| compound | space group | theory | result |
|---|---|---|---|
| CaCd3I8 | R-3m | r²SCAN+rVV10 | mean Bader basin volume (Ca) 14.2 Å³; mean Bader basin volume (Cd) 18.8 Å³; mean Bader basin volume (I) 46.5 Å³ |
| Sr₂CaScSe₄ | P2/m | r²SCAN+rVV10 | mean Bader basin volume (Sr) 19.0 Å³; mean Bader basin volume (Ca) 13.5 Å³; mean Bader basin volume (Sc) 12.4 Å³; mean Bader basin volume (Se) 36.2 Å³ |
| Ca₃Ag₃SiP₂ | P6̄2m | r²SCAN | mean Bader basin volume (Ca) 13.3 Å³; mean Bader basin volume (Ag) 21.2 Å³; mean Bader basin volume (Si) 21.7 Å³; mean Bader basin volume (P) 27.4 Å³ |
| Mo2CrB2 | P4/mbm | r²SCAN | mean Bader basin volume (Mo) 12.7 Å³; mean Bader basin volume (Cr) 9.8 Å³; mean Bader basin volume (B) 8.8 Å³ |
| Sr₄Ru₃O₁₂ | Pmn2₁ | r²SCAN | mean Bader basin volume (Sr) 15.8 Å³; mean Bader basin volume (Ru) 9.5 Å³; mean Bader basin volume (O) 12.6 Å³ |
| Ag8Zn4In | C2/m | r²SCAN | mean Bader basin volume (Ag) 17.8 Å³; mean Bader basin volume (Zn) 13.9 Å³; mean Bader basin volume (In) 18.8 Å³ |
| MgCo₂Si | P4/mmm | r²SCAN | mean Bader basin volume (Mg) 5.2 Å³; mean Bader basin volume (Co) 15.7 Å³; mean Bader basin volume (Si) 10.5 Å³ |
| K3Na8Fe(NO3)2(SO4)6·6H2O | R-3 | r²SCAN+U+rVV10 | mean Bader basin volume (K) 19.2 Å³; mean Bader basin volume (Na) 8.4 Å³; mean Bader basin volume (Fe) 7.5 Å³; mean Bader basin volume (N) 6.1 Å³; mean Bader basin volume (H) 1.9 Å³; mean Bader basin volume (S) 3.5 Å³ |
| Tl₃Re₂OBr₁₀ | I4/mmm | r²SCAN+rVV10 | mean Bader basin volume (Tl) 30.7 Å³; mean Bader basin volume (Re) 13.9 Å³; mean Bader basin volume (O) 13.2 Å³; mean Bader basin volume (Br) 33.2 Å³ |
| Na₂BiMoF₈ | P2/m | r²SCAN+U | mean Bader basin volume (Na) 8.1 Å³; mean Bader basin volume (Bi) 16.7 Å³; mean Bader basin volume (Mo) 12.9 Å³; mean Bader basin volume (F) 14.4 Å³ |
| Na₃GaRh₂O₆ | C2/m | r²SCAN | mean Bader basin volume (Na) 7.5 Å³; mean Bader basin volume (Ga) 7.4 Å³; mean Bader basin volume (Rh) 12.2 Å³; mean Bader basin volume (O) 12.1 Å³ |
| Ti5TaRh2 | I4/mmm | r²SCAN | mean Bader basin volume (Ti) 11.5 Å³; mean Bader basin volume (Ta) 22.1 Å³; mean Bader basin volume (Rh) 23.2 Å³ |
| YHfSbO6 | P-31c | r²SCAN | mean Bader basin volume (Y) 13.0 Å³; mean Bader basin volume (Hf) 10.0 Å³; mean Bader basin volume (Sb) 8.8 Å³; mean Bader basin volume (O) 14.5 Å³ |
| Ca6N3ICl2 | P-3m1 | r²SCAN | mean Bader basin volume (Ca) 13.3 Å³; mean Bader basin volume (N) 21.8 Å³; mean Bader basin volume (I) 38.6 Å³; mean Bader basin volume (Cl) 29.3 Å³ |
| ordered Ca₃Sb₁.₅As₀.₅ | P2₁/c | r²SCAN+rVV10 | mean Bader basin volume (Ca) 16.8 Å³; mean Bader basin volume (Sb) 61.6 Å³; mean Bader basin volume (As) 47.8 Å³ |
| CoRhSb₂ | P3̄m1 | r²SCAN | mean Bader basin volume (Co) 12.5 Å³; mean Bader basin volume (Rh) 18.0 Å³; mean Bader basin volume (Sb) 20.6 Å³ |
| Tl₅AgI₄Br₂ | Amm2 | r²SCAN+rVV10 | mean Bader basin volume (Tl) 33.7 Å³; mean Bader basin volume (Ag) 23.9 Å³; mean Bader basin volume (I) 46.7 Å³; mean Bader basin volume (Br) 39.7 Å³ |
| Ge₂Ta₂O₈(SO₄) | Cc | r²SCAN | mean Bader basin volume (Ge) 7.9 Å³; mean Bader basin volume (Ta) 9.2 Å³; mean Bader basin volume (S) 3.5 Å³; mean Bader basin volume (O) 16.8 Å³ |
| BaCaAl | I4mm | r²SCAN | mean Bader basin volume (Ba) 37.5 Å³; mean Bader basin volume (Ca) 25.3 Å³; mean Bader basin volume (Al) 50.6 Å³ |
| TlCdI₃ | Pnma | r²SCAN+rVV10 | mean Bader basin volume (Tl) 32.1 Å³; mean Bader basin volume (Cd) 18.7 Å³; mean Bader basin volume (I) 43.0 Å³ |
| CoNi₂Zn | Cmmm | r²SCAN | mean Bader basin volume (Co) 11.0 Å³; mean Bader basin volume (Ni) 11.5 Å³; mean Bader basin volume (Zn) 10.7 Å³ |
| Sc₃MgC | Pm3̄m | r²SCAN | mean Bader basin volume (Sc) 14.4 Å³; mean Bader basin volume (Mg) 34.3 Å³; mean Bader basin volume (C) 20.4 Å³ |
| C5H3Br2Cl2HgN | P21/c | r²SCAN+rVV10 | mean Bader basin volume (Hg) 23.3 Å³; mean Bader basin volume (C) 9.6 Å³; mean Bader basin volume (N) 14.6 Å³; mean Bader basin volume (H) 6.0 Å³; mean Bader basin volume (Br) 36.7 Å³; mean Bader basin volume (Cl) 30.1 Å³ |
| Mo₃Cr₃B₄ | Amm2 | r²SCAN | mean Bader basin volume (Mo) 12.6 Å³; mean Bader basin volume (Cr) 9.6 Å³; mean Bader basin volume (B) 8.9 Å³ |
| Sr3SnS4 | Pmmm | r²SCAN+rVV10 | mean Bader basin volume (Sr) 18.7 Å³; mean Bader basin volume (Sn) 23.8 Å³; mean Bader basin volume (S) 33.3 Å³ |
| Sc4AuCSb | Cmcm | r²SCAN | mean Bader basin volume (Sc) 11.7 Å³; mean Bader basin volume (Au) 38.3 Å³; mean Bader basin volume (C) 16.3 Å³; mean Bader basin volume (Sb) 39.6 Å³ |
| SrPd₉Ge₂ | I4₁/amd | r²SCAN | mean Bader basin volume (Sr) 18.1 Å³; mean Bader basin volume (Pd) 17.3 Å³; mean Bader basin volume (Ge) 13.5 Å³ |
| RbAgYBr₅ | C2/c | r²SCAN+rVV10 | mean Bader basin volume (Rb) 29.6 Å³; mean Bader basin volume (Ag) 25.1 Å³; mean Bader basin volume (Y) 14.8 Å³; mean Bader basin volume (Br) 40.6 Å³ |
| ErZnAl | P6₃/mmc | r²SCAN | mean Bader basin volume (Er) 17.1 Å³; mean Bader basin volume (Zn) 24.3 Å³; mean Bader basin volume (Al) 18.5 Å³ |
| KPbTiCl₆ | Cc | r²SCAN+U+rVV10 | mean Bader basin volume (K) 20.9 Å³; mean Bader basin volume (Pb) 25.5 Å³; mean Bader basin volume (Ti) 9.5 Å³; mean Bader basin volume (Cl) 29.3 Å³ |
| BaPb₂S₃ | Immm | r²SCAN+rVV10 | mean Bader basin volume (Ba) 26.2 Å³; mean Bader basin volume (Pb) 25.5 Å³; mean Bader basin volume (S) 30.9 Å³ |
| La₂TeS₂ | P3̄m1 | r²SCAN+rVV10 | mean Bader basin volume (La) 22.2 Å³; mean Bader basin volume (Te) 45.4 Å³; mean Bader basin volume (S) 30.4 Å³ |